Computed values

Task: estimate the optB86b-vdW result for PtTeICl (P21/m).
Answer: ΔH_f -0.45 eV atom⁻¹

Q: What does GGA-PBEsol give for ScAuC (P63mc)?
A: The mean atomic volume is 14.4 Å3/atom.

Q: What does HSE give for B2NAs (P-4m2) (-1.5% uniaxial strain along [110])?
A: The calculated minimum direct band gap is 0.665 eV.

Q: What does GGA-PBE give for DyRu2Si2 (I4/mmm) (remark: 4f moments left out)?
A: The magnetic moment per atom is 0.00 μB/atom.

Q: What does GGA-PBEsol give for AlBPSb (P3m1)?
A: The density ρ is 4.090 g/cm³, the average nearest-neighbor distance is 2.155 Å, the a-axis length is 3.753 Å, the lattice constant c is 6.343 Å and the average distance from the Al site to its 3 nearest neighbors is 2.339 Å.

Task: estimate the r²SCAN+rVV10 result for Ba3TiGe2O9 (C2/c).
Answer: ΔH_f -2.81 eV atom⁻¹

Task: estimate the GGA-PBEsol result for Ca3AsCl3 (Pm-3m).
Answer: isotropic Poisson ratio (VRH) 0.229, longitudinal wave velocity of the polycrystalline aggregate 5.330 km s⁻¹, v_t (polycrystal) 3.159 km s⁻¹ and elastic-constant Debye temperature T_D 350.1 K

Q: What does PET-MAD-S 1.6+D3(BJ) (machine-learned potential) give for a 2D form of WSSe (R3m) (2 layers)?
A: The cleavage energy E_cl is 0.52 J/m2.

Q: What does r²SCAN give for the rubidium sodium lutetium fluoride Rb2NaLu3F12 (P21/m)?
A: The high-frequency dielectric constant ε_∞ is 2.01, the lowest Γ-point optical vibrational wavenumber is -18 cm-1 and the highest zone-centre vibrational frequency including the LO shift is 550 cm-1.

Q: What does r²SCAN give for intermetallic Sc2FeZn (P4/mmm)?
A: The ΔH_f is -0.18 eV atom⁻¹.

Task: estimate the HSE result for NaLiY2O4 (Pmma).
Answer: calculated E_gap 5.93 eV

Q: What does r²SCAN give for the strontium calcium fluoride SrCaF4 (P-6)?
A: The density ρ is 4.26 g/cm³, the decomposition energy ΔE_d (compound minus competing phases) is 45 meV per atom and the energy of cohesion is 5.43 eV atom⁻¹.

Task: estimate the r²SCAN result for a niobium dopant on a tungsten site in bismuth iridium tungsten oxide BiIrWO6 (Pna21).
Answer: room-temperature spectral width of the acceptor emission 0.35 eV and defect Huang-Rhys factor S 3.8

Q: What does HSE give for Mo2SSe3 (Pmn21)?
A: The calculated E_gap is 1.34 eV.

Task: estimate the LAK result for Br substituting for S in stannite Cu2MnSnS4 (I-42m) (25% Br).
Answer: density of states within about 0.4 eV of the Fermi energy 0.154 states/eV per atom, degree of spin polarisation around E_F 30.65 %, net spin magnetic moment per cell 4.026 Bohr magnetons and maximum atom-resolved spin moment 4.357 Bohr magnetons

Q: What does r²SCAN give for Na3SrW4O7N5 (P1)?
A: The density ρ is 7.44 g/cm³, the decomposition energy ΔE_d (compound minus competing phases) is 47 meV per atom and the energy of cohesion is 5.72 eV atom⁻¹.